AK13 predicts that MnGaNO in Pca21 (constrained to the ZnGaNO lattice) (remark: doubtful) has an optical reflectivity at a wavelength of 589 nm of 13.16 % and an extinction coefficient at 589 nm of 0.116.
TASK gives Cu2CdSnS4 in C2 an optical reflectivity at a wavelength of 589 nm of 25.10 %, a refractive index at a wavelength of 589 nm of 1.976, an extinction coefficient at 589 nm of 1.302, a refractive index at a wavelength of 193 nm of 2.102 and an extinction coefficient at 193 nm of 1.705.
LAK gives Y6OsO12 in R-3 an optical reflectivity at a wavelength of 589 nm of 12.86 %, a refractive index at a wavelength of 589 nm of 2.086, an extinction coefficient at 589 nm of 0.228, a refractive index at a wavelength of 193 nm of 2.602 and an extinction coefficient at 193 nm of 0.519.
DFT (PBEsol) predicts that Cd5HgO6 in C2/m (under biaxial strain of +0.8% in the (001) plane) has an optical reflectivity at a wavelength of 589 nm of 24.13 %, a refractive index at a wavelength of 589 nm of 2.764, an extinction coefficient at 589 nm of 0.637, a refractive index at a wavelength of 193 nm of 1.767 and an extinction coefficient at 193 nm of 1.274.
r2SCAN meta-GGA gives MoCo3Pt4 in I4/mmm an optical reflectivity at a wavelength of 589 nm of 67.84 %, a refractive index at a wavelength of 589 nm of 4.441, an extinction coefficient at 589 nm of 5.063, a refractive index at a wavelength of 193 nm of 1.183 and an extinction coefficient at 193 nm of 1.958.
DFT (PBEsol) gives TiP-type HfAs (under biaxial strain of +3% in the (0001) plane) an optical reflectivity at a wavelength of 589 nm of 45.29 %, a refractive index at a wavelength of 589 nm of 2.827, a refractive index at a wavelength of 193 nm of 1.840 and an extinction coefficient at 193 nm of 2.403.
HSE06+BSE predicts that SiC in P3m1 (+2% strain applied along the [1-100] axis) has an optical reflectivity at a wavelength of 589 nm of 21.24 % and a refractive index at a wavelength of 589 nm of 2.710. In experiments on unstrained SiC (α, 6H, P63mc), the refractive index is 2.67.
r2SCAN meta-GGA gives Zn2VSe2S2 in P-4 (2 + 2 superlattice) an optical reflectivity at a wavelength of 589 nm of 22.13 %, a refractive index at a wavelength of 589 nm of 2.716, an extinction coefficient at 589 nm of 0.376, a refractive index at a wavelength of 193 nm of 2.061 and an extinction coefficient at 193 nm of 1.081.
r2SCAN meta-GGA predicts that CuScSnSe4 in Imma has an optical reflectivity at a wavelength of 589 nm of 31.92 %, a refractive index at a wavelength of 589 nm of 3.234, an extinction coefficient at 589 nm of 1.037, a refractive index at a wavelength of 193 nm of 1.622 and an extinction coefficient at 193 nm of 2.029.
r2SCAN+rVV10 gives Ge3NO4F3 in R3 an optical reflectivity at a wavelength of 589 nm of 11.45 %, a refractive index at a wavelength of 589 nm of 2.022, an extinction coefficient at 589 nm of 0.020, a refractive index at a wavelength of 193 nm of 1.817 and an extinction coefficient at 193 nm of 0.687.